Computed values

compound & space group & method & E$_{b}$ (Wannier-Mott) [eV] & effective Bohr radius of the Mott-Wannier exciton [Å] \\
\hline
GeO$_{6}$SbY & No. 149 & the Wannier-Mott model (on r2SCAN's masses and permittivity) & 0.513 & 3.9 \\